Simulation summary

La2Os2Br in R-3m was studied in DFT-PBE, where its unit cell volume (hexagonal axes, Z = 3) equals 414.8 Å³.
HfMo2S8 in P-3m1 was studied in rev-vdW-DF2, where its cell volume (Z = 1) equals 271.9 Å³.
Ga2AlN3 in P6_3mc was studied in DFT-PBEsol, where its cell volume V (Z = 2) equals 134.3 Å³.
Within PET-OMAD-S+D3(BJ) (machine-learned potential), Hf2Zr2S5Se3 in Pm is found to have a unit cell volume of 254.8 Å³, a number of formula units Z of 1 and a volume per atom of 21.23 Å³.